At the r2SCAN+U level, MnZr(BO3)2 (R-3) (at 300 K) shows a frequency below which heat is carried (50%) of 87 cm-1 and a frequency below which heat is carried (90%) of 211 cm-1.

According to r2SCAN+rVV10, BaMnS2 (Pnma) has a distance to the next valence band of its spin of 0.00 eV.

According to r2SCAN+rVV10, Ag2HgSnTe3S (Cm) has a mean on site force constant (Ag) of 53 N/m, a mean on site force constant (Hg) of 57 N/m, a mean on site force constant (Sn) of 155 N/m, a mean on site force constant (Te) of 104 N/m and a mean on site force constant (S) of 112 N/m.

At the r2SCAN+rVV10 level, Na2PtBr5 (Cmcm) shows a calculated band gap with spin-orbit coupling of 0.00 eV.

At the r2SCAN+rVV10 level, MnSn4Te5 (I4) shows a mean electron effective mass of 0.28 m_e.

According to HSE12s, Ta3Co2Cu (P4/mmm) has a calculated band gap of 0.0 eV.

According to GGA-PBEsol, IrRh5Al8 (P2/m) has a volume of 15 Å³/atom.

According to r2SCAN+U, PbMn(SO4)2 (P43212) has a mean Bader charge (Pb) of 1.60 e, a mean Bader charge (Mn) of 1.66 e, a mean Bader charge (S) of 4.08 e and a mean Bader charge (O) of -1.43 e.